First-principles data

Calculations on Rb4RhTeCl12 in P4/mmm with HSE yield a magnitude of the largest Rh magnetic moment within atomic spheres of 0.58 Bohr magnetons.